DFT results

We ran DFT-HSE06 on the Se 3d5/2 core level of Ge2SeS (space group P21/m) and found that its binding energy relative to the valence band maximum is 53.08 eV.
We ran DFT-r2SCAN on Zr3Ni2CuAl3 (space group P-62m) and found that its average interband contribution to Im(ε) in the 800–2500 nm range is 37.
We ran r²SCAN+rVV10 on Na2AcScTe4 (space group P2/m) and found that its ΔE_hull is 49 meV atom⁻¹, its cohesion energy is 4.02 eV atom⁻¹, its ρ is 5.27 g/cc and its heat of formation with spin-orbit effects included is -1.474 eV atom⁻¹.
We ran DFT-r2SCAN on the (10-10) surface of TmIr3B2 (space group P6/mmm) (ending in TmIr over B) and found that its E_vac − EF is 4.9 eV.